DFT (r2SCAN) predicts that monoclinic Gd$_{5}$Po$_{2}$O$_{10}$Cl$_{3}$ in C2/m has a cell volume (Z = 2) of 705.6 Å³.
hybrid DFT (HSE06) gives monoclinic Ba$_{12}$Ho$_{7}$AlO$_{24}$ (barium holmium aluminum oxide) in P2 a unit-cell volume (Z = 1) of 778.8 Å³.
PET-OMat-S (machine-learned potential) gives cubic Nb$_{6}$FeRh intermetallic in Pm-3 a volume of the unit cell (8 atoms) of 135.8 Å³ and a volume per atom of 16.98 Å³.
DFT (r2SCAN) predicts that monoclinic AgZn$_{5}$Al intermetallic in C2/c has a unit cell volume of 440.2 Å³ and a number of formula units Z of 4.
SevenNet-l3i5 (machine-learned potential) predicts that tetragonal GeSc$_{2}$Se$_{2}$Te$_{2}$ in I-4m2 has a unit cell volume (Z = 2) of 373.3 Å³ and a volume per atom of 26.66 Å³.
DFT (LDA) predicts that AlB2-type YSi$_{2}$ has a unit cell volume of 54.17 Å³ and a number of atoms in the cell of 3.
DFT (PBE) gives B2 CaPd a conventional cell volume of 44.35 Å³ and a number of atoms in the cell of 2.
DFT (r2SCAN) gives orthorhombic LaYAl$_{2}$O$_{6}$ (lanthanum yttrium aluminum oxide) in Pmn2$_{1}$ a volume of the unit cell of 211.8 Å³ and a number of atoms in the cell of 20.
DFT (r2SCAN) predicts that monoclinic Cs$_{2}$Li$_{2}$FeO$_{4}$ (cesium lithium iron oxide) in C2/m has a unit cell volume (Z = 4) of 578.5 Å³.
hybrid DFT (HSE06) gives tetragonal MgO (magnesium oxide) in P4$_{2}$/mnm a conventional cell volume (8 atoms) of 98.82 Å³.
MACE-MPA-0 (machine-learned potential) gives tetragonal MoRuNiAl intermetallic in P4mm a unit cell volume of 54.07 Å³ and a number of atoms in the cell of 4.
PET-MAD-S 1.6 (machine-learned potential) predicts that Ge3Pb5 in Fmm2 has a volume of the unit cell of 1092 Å³, a number of formula units Z of 4 and a volume per atom of 34.11 Å³.
r²SCAN+U+rVV10 gives RbK2TiBr6 in P1 a volume of the conventional unit cell (Z = 1) of 357.8 Å³.
DFT (r2SCAN) predicts that tetragonal Ba$_{6}$InAl intermetallic in I4/mmm has a volume of the conventional unit cell (16 atoms) of 836.0 Å³ and a volume per atom of 52.25 Å³.
DFT (PBE) gives hexagonal CaCd$_{2}$ intermetallic in P6/mmm a volume of the conventional unit cell (Z = 1) of 79.79 Å³.
r²SCAN+rVV10 predicts that monoclinic Tl$_{2}$TcI$_{2}$Br$_{4}$ in C2/m has a unit cell volume (Z = 2) of 576.9 Å³.
MACE-MPA-0 (machine-learned potential) gives hexagonal HgScAu intermetallic in P-62m a conventional cell volume (9 atoms) of 185.5 Å³.
DFT (LDA) gives Cd2ZnCl6 in C2/m a unit cell volume (18 atoms) of 390.7 Å³.
DFT (PBEsol) gives orthorhombic Ba$_{2}$Lu$_{2}$O$_{5}$ (barium lutetium oxide) in Ima2 a unit-cell volume (36 atoms) of 626.6 Å³ and a volume per atom of 17.41 Å³.
hybrid DFT (HSE06) predicts that trigonal HfNbInC (hafnium niobium indium carbide) in P-3m1 has a unit cell volume (8 atoms) of 132.8 Å³ and a volume per atom of 16.60 Å³.
PET-OMat-S (machine-learned potential) predicts that La2RuAlO6 in P4/mmm has a unit cell volume (10 atoms) of 117.9 Å³.
DFT (r2SCAN) gives Cs2SeSO5 in P1, #1 a volume of the unit cell (Z = 1) of 217.6 Å³.
DFT (r2SCAN) predicts that tetragonal AgAl$_{2}$Te$_{4}$ (silver aluminum telluride) in P-42m has a unit cell volume (Z = 1) of 223.8 Å³.
DFT (r2SCAN) gives TiNb2Pd in P4mm a volume of the unit cell (4 atoms) of 67.48 Å³.
optB88-vdW predicts that Hf2Ta2CN3 in P4mm has a cell volume V (Z = 1) of 91.50 Å³.
DFT (r2SCAN) gives hexagonal TaCoIr intermetallic in P6$_{3}$/mmc a conventional cell volume (Z = 2) of 83.40 Å³.
r²SCAN+U+rVV10 predicts that orthorhombic La$_{2}$Cu$_{3}$O$_{6}$ (lanthanum copper oxide) in Cmmm has a cell volume V (22 atoms) of 279.2 Å³.
DFT (r2SCAN) predicts that trigonal BaAgAu$_{2}$Zn$_{2}$ intermetallic in P-3m1 has a unit-cell volume of 132.5 Å³ and a number of atoms in the cell of 6.
MACE-MPA-0 (machine-learned potential) gives tetragonal VNbO$_{4}$ (vanadium niobium oxide) in I-4m2 a unit cell volume of 154.8 Å³, a number of formula units Z of 2 and a volume per atom of 12.90 Å³.
DFT (PBE) predicts that HgSO4 in Pmn21 has a cell volume (Z = 2) of 167.6 Å³.
DFT (r2SCAN) gives LuMn4Al8 in I4/mmm a unit cell volume of 395.2 Å³ and a number of atoms in the cell of 26.
SG4 gives Sr2WAlO6 in Fm-3m a unit cell volume of 461.5 Å³ and a number of formula units Z of 4.